cubic Au1 Ba1 Cs1 Pt1 (space group F-43m, cubic) was studied in DFT-r2SCAN, where its ρ_calc equals 8.70 g cm⁻³, its energy above the convex hull of competing phases equals 223 meV/atom, its cohesive energy equals 3.38 eV/atom and its density of states at the Fermi level equals 0.00 per eV per atom.
Within DFT-r2SCAN, orthorhombic Cl3 Eu1 Li1 (space group Pnma, orthorhombic) is found to have a ρ_calc of 4.06 g cm⁻³, an energy above the convex hull of competing phases of 34 meV/atom and a cohesive energy of 3.98 eV/atom.
cubic Cu7 Sn1 (space group Fm-3m, cubic) was studied in DFT-r2SCAN, where its ρ_calc equals 9.16 g cm⁻³, its energy above the convex hull of competing phases equals 59 meV/atom, its cohesive energy equals 3.76 eV/atom and its density of states at the Fermi level equals 0.24 per eV per atom.
cubic aluminum tantalate (space group F-43m, cubic) was studied in DFT-r2SCAN, where its ρ_calc equals 3.19 g cm⁻³, its energy above the convex hull of competing phases equals 136 meV/atom and its cohesive energy equals 6.89 eV/atom. Experiment gives AlTaO4 (alumotantite, Pbcn) a density of 7.47 g/cm³.
tetragonal B4 Ru4 Y1 (space group P4_2/nmc, tetragonal) was studied in DFT-r2SCAN, where its ρ_calc equals 8.54 g cm⁻³, its energy above the convex hull of competing phases equals 44 meV/atom, its cohesive energy equals 6.50 eV/atom and its density of states at the Fermi level equals 0.62 per eV per atom.
rhombohedral Na1 Rh1 Te2 (space group R-3m, rhombohedral) was studied in DFT-r2SCAN, where its ρ_calc equals 6.24 g cm⁻³ and its energy above the convex hull of competing phases equals 30 meV/atom.
Within DFT-r2SCAN, orthorhombic B3 Be1 Y2 (space group Pmm2, orthorhombic) is found to have a ρ_calc of 4.60 g cm⁻³, a cohesive energy of 5.53 eV/atom and a density of states at the Fermi level of 0.374 per eV per atom.
monoclinic Al1 F2 H1 (space group C2, monoclinic) was studied in r2SCAN+rVV10, where its ρ_calc equals 2.77 g cm⁻³, its energy above the convex hull of competing phases equals 32 meV/atom and its cohesive energy equals 4.56 eV/atom.
orthorhombic arsenic pentoxide was studied in DFT-r2SCAN, where its ρ_calc equals 4.45 g cm⁻³, its energy above the convex hull of competing phases equals -144 meV/atom and its cohesive energy equals 4.06 eV/atom. In the lab, it shows a cohesive energy of 4.0329 eV per atom (0 K). In the lab, As2O5 (phase not stated) shows a density of 4.32 g/cm³ (described as amorphous powder).
rhombohedral barium manganate(V) (space group R-3m, rhombohedral) was studied in DFT-r2SCAN, where its ρ_calc equals 5.34 g cm⁻³, its energy above the convex hull of competing phases equals -64 meV/atom and its cohesive energy equals 5.28 eV/atom. Experimentally, it has a density of 5.25 g/cm³.
monoclinic As1 Cs1 Se2 (space group P2_1/c, monoclinic) was studied in r2SCAN+rVV10, where its ρ_calc equals 4.20 g cm⁻³, its energy above the convex hull of competing phases equals 44 meV/atom and its cohesive energy equals 3.03 eV/atom.
Within DFT-r2SCAN, Cs2Se3 (space group Cmc21) is found to have a ρ_calc of 4.27 g cm⁻³, an energy above the convex hull of competing phases of -40 meV/atom and a cohesive energy of 2.79 eV/atom.